Calculated properties

When monoclinic PdNi4 intermetallic (C2/m, no. 12) is calculated with PBEsol, the unit cell volume is 113.1 Å³ and the number of atoms in the cell is 10.
We ran r²SCAN on hexagonal boron nitride (BN) (P6_3/mmc, no. 194) and found that its volume of the conventional unit cell (Z = 2) is 37.28 Å³.
We ran r2SCAN+rVV10 on tetragonal zinc gallium technetium telluride ZnGa4TcTe8 (P-4, no. 81) and found that its unit cell volume (Z = 1) is 429.5 Å³.
We ran r2SCAN+U on rhombohedral molybdenum sesquioxide (Mo2O3) (R-3c, no. 167) and found that its unit cell volume (hexagonal axes, Z = 6) is 361.2 Å³.
We ran PET-OMat-S (machine-learned potential) on triclinic BiSn2SbTe5 (P1, no. 1) and found that its cell volume is 321.4 Å³, its number of atoms in the cell is 9 and its volume per atom is 35.71 Å³.
We ran LDA on rhombohedral GaInAsSb (R3m, no. 160) and found that its unit cell volume (hexagonal axes) is 333.9 Å³ and its number of formula units Z is 3.
We ran HISS on monoclinic Pt2La8Se2TeS3 (C2/m, no. 12) and found that its conventional cell volume is 895.2 Å³ and its number of formula units Z is 2.
When W2RuPt (I4/mmm) is calculated with HSE06, the volume of the unit cell (Z = 2) is 118.2 Å³ and the volume per atom is 14.78 Å³.
When LiNO3 (R3m) is calculated with MACE-MPA-0 (machine-learned potential), the cell volume V (hexagonal axes) is 187.4 Å³, the number of atoms in the cell is 15 and the volume per atom is 12.49 Å³.
We ran PBEsol on CrZr2NbN4 (I-4m2) and found that its cell volume V (16 atoms) is 173.0 Å³ and its volume per atom is 10.81 Å³.
When cubic rubidium calcium tin fluoride Rb2CaSnF6 (Fm-3m, no. 225) is calculated with r2SCAN+rVV10, the unit cell volume is 751.6 Å³ and the number of atoms in the cell is 40.
We ran HSE06 on orthorhombic In2La2O2Se3S (Pmc2_1, no. 26) and found that its cell volume V (Z = 2) is 427.6 Å³.
We ran r2SCAN+rVV10 on triclinic SiC2F5 (P1, no. 1) and found that its unit-cell volume is 860.2 Å³ and its number of formula units Z is 8.
When monoclinic hafnium titanium platinum antimonide Hf2Ti4PtSb (Pm, no. 6) is calculated with PET-OMat-S (machine-learned potential), the cell volume (8 atoms) is 145.5 Å³.
We ran PBEsol on tetragonal aluminum orthophosphate (AlPO4) (I-4, no. 82) and found that its unit cell volume is 187.3 Å³, its number of atoms in the cell is 12 and its volume per atom is 15.61 Å³.
When trigonal Al3InP3Sb (P3m1, no. 156) is calculated with PBEsol, the volume of the conventional unit cell is 189.2 Å³ and the number of atoms in the cell is 8.